DFT results

Compound & Symmetry & Functional & Result \\
\hline
C6NbTa5 & C2/m & r2SCAN & imaginary part of the interband dielectric function at 0.5 eV 46; imaginary part of the interband dielectric function at 0.75 eV 19; imaginary part of the interband dielectric function at 1 eV 13; imaginary part of the interband dielectric function at 1.25 eV 12; imaginary part of the interband dielectric function at 1.5 eV 9.7; imaginary part of the interband dielectric function at 2 eV 8.4 \\
IrMn3 & P4/mmm & r2SCAN & imaginary part of the interband dielectric function at 3 eV 17; imaginary part of the interband dielectric function at 5 eV 9.5 \\
Fe2TaY & P4/mmm & r2SCAN & imaginary part of the interband dielectric function at 3 eV 15; imaginary part of the interband dielectric function at 5 eV 10 \\
FeNiRuV & Pmmm & r2SCAN & imaginary part of the interband dielectric function at 0.5 eV 55; imaginary part of the interband dielectric function at 0.75 eV 41; imaginary part of the interband dielectric function at 1 eV 35; imaginary part of the interband dielectric function at 1.25 eV 33; imaginary part of the interband dielectric function at 1.5 eV 41; imaginary part of the interband dielectric function at 2 eV 47 \\
PdRh2Zr3 & Cmmm & r2SCAN & imaginary part of the interband dielectric function at 0.5 eV 82; imaginary part of the interband dielectric function at 0.75 eV 36; imaginary part of the interband dielectric function at 1 eV 25; imaginary part of the interband dielectric function at 1.25 eV 20; imaginary part of the interband dielectric function at 1.5 eV 14; imaginary part of the interband dielectric function at 2 eV 9.5 \\
Pt9Sc2Sr & R-3m & r2SCAN & imaginary part of the interband dielectric function at 0.5 eV 71; imaginary part of the interband dielectric function at 0.75 eV 53; imaginary part of the interband dielectric function at 1 eV 49; imaginary part of the interband dielectric function at 1.25 eV 48; imaginary part of the interband dielectric function at 1.5 eV 39; imaginary part of the interband dielectric function at 2 eV 26 \\
V4InC2S & P-6m2 & r2SCAN & imaginary part of the interband dielectric function at 0.5 eV 71; imaginary part of the interband dielectric function at 0.75 eV 45; imaginary part of the interband dielectric function at 1 eV 40; imaginary part of the interband dielectric function at 1.25 eV 26; imaginary part of the interband dielectric function at 1.5 eV 24; imaginary part of the interband dielectric function at 2 eV 18 \\
AgGa4PdY2 & Amm2 & r2SCAN & imaginary part of the interband dielectric function at 3 eV 13; imaginary part of the interband dielectric function at 5 eV 8.3 \\
Sr2Zn4GaSn3 & P-4m2 & r2SCAN & imaginary part of the interband dielectric function at 3 eV 21; imaginary part of the interband dielectric function at 5 eV 5.0 \\
Nb14SnTa & P4/mmm & r2SCAN & imaginary part of the interband dielectric function at 0.5 eV 104; imaginary part of the interband dielectric function at 0.75 eV 70; imaginary part of the interband dielectric function at 1 eV 53; imaginary part of the interband dielectric function at 1.25 eV 38; imaginary part of the interband dielectric function at 1.5 eV 29; imaginary part of the interband dielectric function at 2 eV 19 \\
Al8Cu4Th & I4/mmm & r2SCAN & imaginary part of the interband dielectric function at 0.5 eV 113; imaginary part of the interband dielectric function at 0.75 eV 96; imaginary part of the interband dielectric function at 1 eV 66; imaginary part of the interband dielectric function at 1.25 eV 49; imaginary part of the interband dielectric function at 1.5 eV 42; imaginary part of the interband dielectric function at 2 eV 27 \\
Ge2Ni2Sr & I4/mmm & r2SCAN & imaginary part of the interband dielectric function at 3 eV 8.1; imaginary part of the interband dielectric function at 5 eV 7.4 \\
MgSc2Sn2 & P4/mbm & r2SCAN & imaginary part of the interband dielectric function at 0.5 eV 41; imaginary part of the interband dielectric function at 0.75 eV 29; imaginary part of the interband dielectric function at 1 eV 20; imaginary part of the interband dielectric function at 1.25 eV 19; imaginary part of the interband dielectric function at 1.5 eV 26; imaginary part of the interband dielectric function at 2 eV 20 \\
Hf3IrGa3 & Cmcm & r2SCAN & imaginary part of the interband dielectric function at 3 eV 11; imaginary part of the interband dielectric function at 5 eV 9.3 \\
MgRhZnZr & F-43m & r2SCAN & imaginary part of the interband dielectric function at 0.5 eV 59; imaginary part of the interband dielectric function at 0.75 eV 27; imaginary part of the interband dielectric function at 1 eV 25; imaginary part of the interband dielectric function at 1.25 eV 22; imaginary part of the interband dielectric function at 1.5 eV 15; imaginary part of the interband dielectric function at 2 eV 15 \\
BaCuGe3Sr & Fmmm & r2SCAN & imaginary part of the interband dielectric function at 3 eV 11; imaginary part of the interband dielectric function at 5 eV 7.4 \\
Al2CuGaLa & Imm2 & r2SCAN & imaginary part of the interband dielectric function at 0.5 eV 49; imaginary part of the interband dielectric function at 0.75 eV 39; imaginary part of the interband dielectric function at 1 eV 32; imaginary part of the interband dielectric function at 1.25 eV 35; imaginary part of the interband dielectric function at 1.5 eV 28; imaginary part of the interband dielectric function at 2 eV 27 \\
Sr3Al8 & Immm & r2SCAN & imaginary part of the interband dielectric function at 0.5 eV 32; imaginary part of the interband dielectric function at 0.75 eV 24; imaginary part of the interband dielectric function at 1 eV 20; imaginary part of the interband dielectric function at 1.25 eV 17; imaginary part of the interband dielectric function at 1.5 eV 22; imaginary part of the interband dielectric function at 2 eV 22 \\
AuN2Zr4 & Cmcm & r2SCAN & imaginary part of the interband dielectric function at 3 eV 11; imaginary part of the interband dielectric function at 5 eV 7.9 \\
Ga2In2Mg & P4/mbm & r2SCAN & imaginary part of the interband dielectric function at 0.5 eV 110; imaginary part of the interband dielectric function at 0.75 eV 100; imaginary part of the interband dielectric function at 1 eV 73; imaginary part of the interband dielectric function at 1.25 eV 52; imaginary part of the interband dielectric function at 1.5 eV 42; imaginary part of the interband dielectric function at 2 eV 22 \\
Ga3Mg2Ni2 & C2/m & r2SCAN & imaginary part of the interband dielectric function at 3 eV 17; imaginary part of the interband dielectric function at 5 eV 7.4 \\
Ir2Sc4Si & R-3m & r2SCAN & imaginary part of the interband dielectric function at 3 eV 12; imaginary part of the interband dielectric function at 5 eV 13 \\
Y2VRu3 & Cmmm & r2SCAN & imaginary part of the interband dielectric function at 0.5 eV 39; imaginary part of the interband dielectric function at 0.75 eV 35; imaginary part of the interband dielectric function at 1 eV 32; imaginary part of the interband dielectric function at 1.25 eV 34; imaginary part of the interband dielectric function at 1.5 eV 38; imaginary part of the interband dielectric function at 2 eV 30 \\
Au2Ge4Pd2Sr3 & Immm & r2SCAN & imaginary part of the interband dielectric function at 3 eV 7.5; imaginary part of the interband dielectric function at 5 eV 6.0 \\
Sc4Y & I4/mmm & r2SCAN & imaginary part of the interband dielectric function at 3 eV 9.5; imaginary part of the interband dielectric function at 5 eV 3.4 \\
Ga2Li3Pd4 & P-3m1 & r2SCAN & imaginary part of the interband dielectric function at 0.5 eV 51; imaginary part of the interband dielectric function at 0.75 eV 42; imaginary part of the interband dielectric function at 1 eV 27; imaginary part of the interband dielectric function at 1.25 eV 28; imaginary part of the interband dielectric function at 1.5 eV 22; imaginary part of the interband dielectric function at 2 eV 10 \\
Al2Cu5Ga & I4/mmm & r2SCAN & imaginary part of the interband dielectric function at 3 eV 16; imaginary part of the interband dielectric function at 5 eV 6.4 \\
Cu3Mn & I4/mmm & r2SCAN & imaginary part of the interband dielectric function at 0.5 eV 40; imaginary part of the interband dielectric function at 0.75 eV 21; imaginary part of the interband dielectric function at 1 eV 12; imaginary part of the interband dielectric function at 1.25 eV 14; imaginary part of the interband dielectric function at 1.5 eV 12; imaginary part of the interband dielectric function at 2 eV 10 \\
Ca3Ag2Zn & P4/mmm & r2SCAN & imaginary part of the interband dielectric function at 0.5 eV 30; imaginary part of the interband dielectric function at 0.75 eV 13; imaginary part of the interband dielectric function at 1 eV 6.2; imaginary part of the interband dielectric function at 1.25 eV 3.7; imaginary part of the interband dielectric function at 1.5 eV 5.6; imaginary part of the interband dielectric function at 2 eV 5.4 \\
PdCuAg2 & F-43m & r2SCAN & imaginary part of the interband dielectric function at 0.5 eV 53; imaginary part of the interband dielectric function at 0.75 eV 14; imaginary part of the interband dielectric function at 1 eV 6.8; imaginary part of the interband dielectric function at 1.25 eV 7.7; imaginary part of the interband dielectric function at 1.5 eV 11; imaginary part of the interband dielectric function at 2 eV 11 \\
LiPd2Sn4Yb & Amm2 & r2SCAN & imaginary part of the interband dielectric function at 0.5 eV 81; imaginary part of the interband dielectric function at 0.75 eV 44; imaginary part of the interband dielectric function at 1 eV 30; imaginary part of the interband dielectric function at 1.25 eV 21; imaginary part of the interband dielectric function at 1.5 eV 18; imaginary part of the interband dielectric function at 2 eV 18 \\
Ta2CSe2 & R-3m & r2SCAN+rVV10 & imaginary part of the interband dielectric function at 3 eV 10; imaginary part of the interband dielectric function at 5 eV 9.6 \\